compound  symmetry  functional  total spin moment [μB per formula unit]
Au4Cu6Pt2Y  Immm  r²SCAN  0.00